With DFT-PBEsol, we obtain for Ba$_{2}$TlVO$_{6}$ (space group R$\bar{3}$, rhombohedral) a computed lowest direct band-gap energy E$_{dir}$ of 1.567 eV.

With r²SCAN+rVV10, we obtain for In$_{3}$AsTeSe$_{2}$ (space group Cm, monoclinic) a main component V$_{zz}$ of the EFG tensor at As of 2.50 ×10²¹ V/m², an arsenic electric field gradient (EFG) asymmetry parameter of 0.58, an abs(C$_{Q}$) for As of 18.8 MHz, an As NQR frequency ν$_{NQR}$ (highest line) of 9.91 MHz, a main component V$_{zz}$ of the EFG tensor at Te of -16.3 ×10²¹ V/m² and a tellurium electric field gradient (EFG) asymmetry parameter of 0.11.

Calculations on KGeSb (space group R3m, rhombohedral) with DFT-PBEsol (remark: doubtful) yield an electron band mass of 0.07 m₀.

With r²SCAN+U, we obtain for Rb$_{3}$CuMn$_{2}$Cl$_{9}$ (space group C2/m, monoclinic) a V/N of 25.1 A^3/atom.

Calculations on a neutral Au-on-Pd antisite in Pd3AuP8 (space group R-3) (24-atom cell) with DFT-HSE06 yield a density of states within about 0.4 eV of the Fermi energy of 0.343 states/eV per atom.

Calculations on Mg$_{2}$TiCo$_{5}$B$_{2}$ (space group P4/mbm, tetragonal) with DFT-r2SCAN yield a plasma frequency ω$_{p}$ of 3.10 eV, a square root of the mean-square Fermi velocity of 3.64 ×10⁵ m/s, a product of resistivity and mean free path of 20.1 ×10⁻¹⁶ Ω m², a minimum plasma frequency of 2.49 eV, a largest principal plasma frequency of 4.05 eV and a product of resistivity and electron mean free path along the most favourable axis of 12.6 ×10⁻¹⁶ Ω m².

Calculations on USb$_{2}$O$_{6}$ (space group C2/m, monoclinic) (at a temperature of 300 K) with r²SCAN+rVV10 yield a median heat-carrier speed in the least thermally conductive direction of 1.4 km s⁻¹ and a median relaxation time of heat-carrying phonons along the lowest-κ direction of 22 ps.

Calculations on Na2MnCr2Se6 (space group C2/m) with DFT-r2SCAN yield an electron band mass of 1.10 m₀.

Calculations on an interstitial Li atom (Li$_{i}$) in PbSnTe$_{2}$ (space group P4/mmm, tetragonal) with a hydrogen-like model (on r²SCAN+rVV10's band mass) (remark: a hydrogen-like estimate) yield a donor ionization energy of 0.00 eV and an ionisation energy of the defect's deepest level with respect to the closer band edge of 0.00 eV.

Calculations on PbAu$_{2}$F$_{8}$ (space group I422, tetragonal) with DFT-r2SCAN yield a r²SCAN energy gap without spin-orbit interaction of 2.36 eV.

With r²SCAN+U, we obtain for CuMoSbO$_{6}$ (space group P4$_{2}$nm, tetragonal) an average Bader charge of Cu of 1.31 e, an average Bader charge of Mo of 2.71 e, an average Bader charge of Sb of 3.08 e and an average Bader charge of O of -1.18 e.

With HSE06 + spin-orbit coupling, we obtain for OsGe$_{2}$ (space group C2/m, monoclinic) an undoped σ/τ along the least conducting axis at 300 K of 0.019 ×10¹⁸ per Ω m s, an undoped σ/τ along the least conducting axis at 600 K of 0.48 ×10¹⁸ per Ω m s and an undoped σ/τ along the least conducting axis at 900 K of 1.8 ×10¹⁸ per Ω m s.

With HSE06 + spin-orbit coupling, we obtain for electrons in CaMgSn (space group Pnma) an absolute Seebeck coefficient S(T = 900 K) at doping level N = 1e+18 cm⁻³ of -45 uV/K, an absolute Seebeck coefficient S(T = 900 K) at doping level N = 1e+19 cm⁻³ of -50 uV/K, an absolute Seebeck coefficient S(T = 900 K) at doping level N = 1e+20 cm⁻³ of -95 uV/K and an absolute Seebeck coefficient S(T = 900 K) at doping level N = 1e+21 cm⁻³ of -106 uV/K.

Calculations on PuTiO$_{3}$Cl (space group C2/m, monoclinic) with r²SCAN shifted to the HSE06 gap yield a computed onset energy in excess of the band gap E$_{g}$ of 0.06 eV, an energy at which direct absorption first reaches 10 per micrometre of 2.66 eV, an α at 589 nm (direct transitions only) of 0.00 per μm and an ideal solar conversion efficiency of a 0.5 micron thick PV cell without phonon-assisted absorption of 11.0 %.

With PET-OMat-S (machine-learned potential), we obtain for Ca$_{2}$PdNiZn (space group Imm2, orthorhombic) (+3% isotropic strain within the (001) plane) a V/N of 21.3 A^3/atom.

Calculations on Hf$_{2}$Nb$_{2}$Fe$_{4}$Ge$_{3}$Si$_{4}$ (space group Cmm2, orthorhombic) with PBEsol+DMFT at 600 K with a fixed double counting yield a share of the density of states projected onto magnetic ions at the poorer gap edge in dynamical mean-field theory (0 if there is no gap or a wide band sets it) of 0.00 %.

Calculations on MgAg$_{2}$Ga$_{5}$ (space group Pbam, orthorhombic) with DFT-r2SCAN yield an average Bader charge of Mg of 1.58 e, an average Bader charge of Ag of -0.45 e and an average Bader charge of Ga of -0.14 e.

With DFT-r2SCAN, we obtain for Gd$_{2}$B$_{4}$O$_{9}$ (space group P$\bar{1}$, triclinic) an energy above the convex hull of 0.0 meV/atom, a cohesive energy per atom of 6.96 eV atom⁻¹ and a crystal density of 5.87 g cm⁻³.

With r²SCAN+rVV10, we obtain for CdBeSSe (space group P3m1, trigonal) an E$_{f}$ of -0.81 eV atom⁻¹.

With r²SCAN+rVV10, we obtain for the Os(0001)–ZrC(110) interface an equilibrium interfacial distance d$_{0}$ of 1.52 Å.

With DFT-r2SCAN, we obtain for CaEu$_{2}$Cu$_{2}$O$_{6}$ (space group C2/c, monoclinic) a shear modulus G of 53.8 GPa, an E-modulus of 140 GPa, a Poisson's ratio (μ) of 0.30, a crystal density of 6.81 g cm⁻³, a bulk modulus B of 113 GPa and an A^U of 0.73.

Calculations on Sc$_{2}$IrSi (space group P2$_{1}$/m, monoclinic) with DFT-r2SCAN yield a V/N of 17.9 A^3/atom.

Calculations on Rb$_{2}$YBiSe$_{4}$ (space group P2/m, monoclinic) (at a temperature of 300 K) with r²SCAN+rVV10 yield a κ$_{lat}$ (a axis) of 2.0 W/(m·K), a κ$_{L}$ along b of 2.4 W/(m·K) and a κ$_{ph}$ ∥ c of 1.5 W/(m·K).

Calculations on BaSiAs$_{2}$ (space group I$\bar{4}$2d, tetragonal) (temperature: 600, bands: hse06, carriers: holes, doping: 19) with AMSET without the carriers' screening of phonons (r²SCAN's bands fitted to HSE06's, with spin-orbit coupling) yield an AMSET-calculated hole mobility μ$_{h}$ at 600 K of 37 cm² V⁻¹ s⁻¹, a μ$_{h}$ (AMSET, 600 K, second-best axis) of 26 cm² V⁻¹ s⁻¹, a relative contribution of polar optical phonons to hole scattering in the pure crystal at 600 K of 97 %, a 1/τ$_{POP}$ (holes, pure crystal, 600 K) of 114.8 per ps, a hole drift mobility μ computed using AMSET at a carrier density of 10¹⁹ cm⁻³ and 600 K of 34 cm² V⁻¹ s⁻¹ and a p-type conductivity at p = 10¹⁹ cm⁻³ and 600 K (AMSET) of 54 S/cm.

With r²SCAN+U, we obtain for MgNiAu$_{2}$O$_{6}$ (space group C2/c, monoclinic) a 46 component of the elastic stiffness tensor in Voigt notation of 6.7 GPa.

With DFT-r2SCAN, we obtain for CsCl-type RuGa an electron–phonon coupling constant λ of 0.50, a percentage of the electron-phonon coupling constant λ from the three lowest branches of 89 %, a superconducting transition temperature of 1.1 K, a superconducting Tc from anisotropic theory of 0.96 K, a McMillan T$_{c}$ of 1.2 K and a Tc (Allen-Dynes) of 1.3 K.

Calculations on BaSrAg2Se2F2 (space group P4mm) (at 300 K) with DFT-r2SCAN yield a κ$_{L}$ ∥ a (within one 100 nm grain) of 1.1 W/(m·K), a lattice thermal conductivity along the b axis within a single 100 nm grain of 1.1 W/(m·K) and a lattice thermal conductivity along the c axis within a single 100 nm grain of 0.44 W/(m·K).

With CHGNet 0.3.0 (machine-learned potential), we obtain for Al$_{4}$CO$_{4}$ (space group Cmc2$_{1}$, orthorhombic) (uniaxial strain ∥ [001]: +2.25%) a lowest ω$_{opt}$(Γ) (< 0 if imaginary) of 112.4 cm⁻¹.

With r²SCAN+rVV10, we obtain for TaRh$_{2}$Al (space group I4/mmm, tetragonal) (remark: doubtful: it includes the strain energy of another functional's geometry) an E$_{f}$ of -0.81 eV atom⁻¹.

With DFT-PBEsol, we obtain for Co$_{3}$PdNi$_{6}$ (space group P2$_{1}$/m, monoclinic) a lattice parameter along the a axis of 7.861 Å, a b of 3.498 Å and a c of 7.903 Å.

With DFT-r2SCAN, we obtain for Ca$_{2}$AgSi$_{3}$ (space group Fmmm, orthorhombic) an average Bader charge of Ca of 1.42 e, an average Bader charge of Ag of -0.80 e and an average Bader charge of Si of -0.68 e.

Calculations on holes in NiP$_{2}$Se$_{6}$ (space group C2, monoclinic) with HSE06 + spin-orbit coupling yield an absolute Seebeck coefficient S(T = 900 K) at doping level N = 1e+18 cm⁻³ of 72 uV/K, an absolute Seebeck coefficient S(T = 900 K) at doping level N = 1e+19 cm⁻³ of 243 uV/K, an absolute Seebeck coefficient S(T = 900 K) at doping level N = 1e+20 cm⁻³ of 273 uV/K and an absolute Seebeck coefficient S(T = 900 K) at doping level N = 1e+21 cm⁻³ of 134 uV/K.